compound & symmetry & case & experiment & method & remark & result \\
\hline
Pt3Se4Te2 & - & 2D form, parallel-stacked bilayer, Se on top of Se & - & PBE+D3(BJ) & doubtful & density of electronic states g(E) within roughly 0.2 eV on either side of the Fermi level 0.279 states/eV per atom \\
Al2B2N3P & P3m1 & - & - & PBE+D3(BJ) & - & density of electronic states g(E) within roughly 0.2 eV on either side of the Fermi level 0.224 states/eV per atom \\
hcp Re & P6_3/mmc & +1.2% (0001) biaxial strain & - & revPBE & - & density of electronic states g(E) within roughly 0.2 eV on either side of the Fermi level 0.847 states/eV per atom \\
fluorite-type PtSn2 & Fm-3m & - & - & WC & - & density of electronic states g(E) within roughly 0.2 eV on either side of the Fermi level 0.349 states/eV per atom; mean magnitude of the group velocity on the Fermi surface 8.786 10⁵ m/s \\
half-Heusler LiInGe & F-43m & - & - & LDA & - & density of electronic states g(E) within roughly 0.2 eV on either side of the Fermi level 0.038 states/eV per atom \\
γ-MoC & P-6m2 & at 20 GPa & - & GGA-PBE & - & density of electronic states g(E) within roughly 0.2 eV on either side of the Fermi level 0.202 states/eV per atom; mean magnitude of the group velocity on the Fermi surface 5.873 10⁵ m/s; ħω_p (directional average) 4.390 eV; ħω_p,ab 4.548 eV; ħω_p,c 4.056 eV; ρ × λ (directional average) 15.91 10⁻¹⁶ Ω m² \\
Ru & - & (001)-oriented slab, ~10 Å thick, outermost Ru replaced by Mo & - & GGA-PBE & - & density of electronic states g(E) within roughly 0.2 eV on either side of the Fermi level 1.212 states/eV per atom \\
AuAgLi2 & Fm-3m & - & - & LDA & - & density of electronic states g(E) within roughly 0.2 eV on either side of the Fermi level 0.268 states/eV per atom; mean magnitude of the group velocity on the Fermi surface 9.992 10⁵ m/s; Voigt–Reuss–Hill shear modulus 16.75 GPa; Hill-averaged Young's modulus 46.56 GPa; elastic tensor component C11 73.18 GPa; elastic tensor component C12 68.66 GPa \\
Au & Fm-3m & -2% (001) biaxial strain & unstrained Au (Fm-3m): plasma energy = 9.1 eV (Drude model parameter), plasma energy = 9.01 eV (unscreened Drude value), plasma energy = 9.03 eV & PW91 & - & density of electronic states g(E) within roughly 0.2 eV on either side of the Fermi level 0.290 states/eV per atom; mean magnitude of the group velocity on the Fermi surface 13.37 10⁵ m/s; ħω_p (directional average) 8.805 eV; ħω_p,ab 8.803 eV; ħω_p,c 8.809 eV; ρ × λ (directional average) 8.608 10⁻¹⁶ Ω m² \\
WC-type NbN & - & - & - & MS2 & - & density of electronic states g(E) within roughly 0.2 eV on either side of the Fermi level 0.096 states/eV per atom \\
CuAl2S4 & - & sheet, two layers, parallel, S over S & - & PBEsol+D3(BJ) & - & density of electronic states g(E) within roughly 0.2 eV on either side of the Fermi level 0.300 states/eV per atom; bilayer E_bind per unit area 0.693 J m⁻² \\
AuIn2 & Fm-3m & at 4 GPa & - & WC+SOC & - & density of electronic states g(E) within roughly 0.2 eV on either side of the Fermi level 0.327 states/eV per atom; mean magnitude of the group velocity on the Fermi surface 11.29 10⁵ m/s \\
L12 AuCu3 & - & - & C11 = 190.7 GPa (fcc, single crystal, ordered), C12 = 138.3 GPa (fcc, single crystal, ordered), C44 = 66.3 GPa (fcc, single crystal, ordered); AuCu3 (fcc, Fm-3m): Young's modulus = 114.74 GPa (polycrystal) & GGA-PBEsol & - & density of electronic states g(E) within roughly 0.2 eV on either side of the Fermi level 0.281 states/eV per atom; Voigt–Reuss–Hill shear modulus 57.07 GPa; Hill-averaged Young's modulus 154.4 GPa; elastic tensor component C11 219.5 GPa; elastic tensor component C12 152.7 GPa; elastic tensor component C44 81.69 GPa \\
B1 CdO & - & - & - & PBE+D3 & - & density of electronic states g(E) within roughly 0.2 eV on either side of the Fermi level 0.040 states/eV per atom \\
B1 YSe & - & - & - & GGA-PBEsol & - & density of electronic states g(E) within roughly 0.2 eV on either side of the Fermi level 0.494 states/eV per atom; mean magnitude of the group velocity on the Fermi surface 8.503 10⁵ m/s; Voigt–Reuss–Hill shear modulus 34.54 GPa; Hill-averaged Young's modulus 91.57 GPa; elastic tensor component C11 218.0 GPa; elastic tensor component C12 22.30 GPa \\
SnPtSe4 & P-3m1 & -1.5% (0001) biaxial strain & - & rVV10 & - & density of electronic states g(E) within roughly 0.2 eV on either side of the Fermi level 0.154 states/eV per atom; strain energy Es 3.982 meV/atom; average in-plane normal stress (+ tensile, − compressive) -1.807 GPa \\
α′-Ag3In & Pm-3m & - & - & LAK & doubtful & density of electronic states g(E) within roughly 0.2 eV on either side of the Fermi level 0.316 states/eV per atom \\
ordered Ta0.5Nb0.5N & P-3m1 & - & - & GGA-PBE & - & density of electronic states g(E) within roughly 0.2 eV on either side of the Fermi level 0.181 states/eV per atom \\
Ti & P6/mmm & -1% uniaxial strain along [1-100] & - & LDA & - & density of electronic states g(E) within roughly 0.2 eV on either side of the Fermi level 0.974 states/eV per atom; mean magnitude of the group velocity on the Fermi surface 2.466 10⁵ m/s; strain energy Es 0.888 meV/atom; σ (uniaxial, tension positive) -1.510 GPa \\
LiMgPt4 & P-6 & +1.2% biaxial strain in the (0001) plane & - & GGA-PBE & - & density of electronic states g(E) within roughly 0.2 eV on either side of the Fermi level 0.509 states/eV per atom; strain energy Es 4.649 meV/atom; average in-plane normal stress (+ tensile, − compressive) 3.748 GPa \\
SrAl2 & Fd-3m & on the lattice of SrRh2 & - & GGA-PBEsol & - & density of electronic states g(E) within roughly 0.2 eV on either side of the Fermi level 0.460 states/eV per atom; ħω_p (directional average) 5.180 eV; ρ × λ (directional average) 12.39 10⁻¹⁶ Ω m² \\
AlB2-type NbB2 & P6/mmm & - & - & WC & - & density of electronic states g(E) within roughly 0.2 eV on either side of the Fermi level 0.336 states/eV per atom; mean magnitude of the group velocity on the Fermi surface 8.266 10⁵ m/s \\
AsAlNP & Pmm2 & - & - & r²SCAN & - & density of electronic states g(E) within roughly 0.2 eV on either side of the Fermi level 0.191 states/eV per atom; mean magnitude of the group velocity on the Fermi surface 6.317 10⁵ m/s; ħω_p (directional average) 3.882 eV; ρ × λ (directional average) 22.91 10⁻¹⁶ Ω m² \\
Li2RhAl & F-43m & [110] axis strained uniaxially by +3.6% & - & GGA-PBE & - & density of electronic states g(E) within roughly 0.2 eV on either side of the Fermi level 0.340 states/eV per atom; mean magnitude of the group velocity on the Fermi surface 7.552 10⁵ m/s \\
D022 TiAl3 & - & +0.75% (001) biaxial strain & - & LDA & - & density of electronic states g(E) within roughly 0.2 eV on either side of the Fermi level 0.446 states/eV per atom; mean magnitude of the group velocity on the Fermi surface 4.472 10⁵ m/s; strain energy Es 1.532 meV/atom; average in-plane normal stress (+ tensile, − compressive) 2.072 GPa \\
LaZn3 & Pm-3m & - & - & LDA & - & density of electronic states g(E) within roughly 0.2 eV on either side of the Fermi level 0.942 states/eV per atom \\
NiCu3 & Pmmm & - & - & GGA-PBE & - & density of electronic states g(E) within roughly 0.2 eV on either side of the Fermi level 0.508 states/eV per atom; mean magnitude of the group velocity on the Fermi surface 4.803 10⁵ m/s \\
Zr2Ag & I4/mmm & - & - & r²SCAN & - & density of electronic states g(E) within roughly 0.2 eV on either side of the Fermi level 0.543 states/eV per atom; ħω_p (directional average) 3.878 eV; ħω_p,ab 3.746 eV; ħω_p,c 4.131 eV; ρ × λ (directional average) 16.81 10⁻¹⁶ Ω m²; ρ0λ within the basal plane 17.51 10⁻¹⁶ Ω m² \\
PbHgSSe & Pmm2 & at 6 GPa & - & GGA-PBEsol & - & density of electronic states g(E) within roughly 0.2 eV on either side of the Fermi level 0.216 states/eV per atom; mean magnitude of the group velocity on the Fermi surface 8.091 10⁵ m/s \\
alpha-Sn & Fd-3m & +1.5% (110) biaxial strain & unstrained Sn (I41/amd): Young's modulus = 50 GPa (293 K, annealed); unstrained Sn (β (white), I41/amd): Poisson's ratio = 0.332; unstrained Sn (β, I41/amd): shear modulus = 18.4 GPa (293 K) & GGA-PBEsol & - & density of electronic states g(E) within roughly 0.2 eV on either side of the Fermi level 0.083 states/eV per atom; Voigt–Reuss–Hill shear modulus 21.41 GPa; Hill-averaged Young's modulus 54.12 GPa; strain energy Es 3.259 meV/atom; average in-plane normal stress (+ tensile, − compressive) 1.132 GPa; νH 0.264 \\
AgMo & P4/nmm & keeping the WMo lattice & - & MS2 & - & density of electronic states g(E) within roughly 0.2 eV on either side of the Fermi level 0.694 states/eV per atom; mean magnitude of the group velocity on the Fermi surface 4.278 10⁵ m/s \\
A15 Mo3Ge & - & - & - & GGA-PBE & - & density of electronic states g(E) within roughly 0.2 eV on either side of the Fermi level 0.520 states/eV per atom \\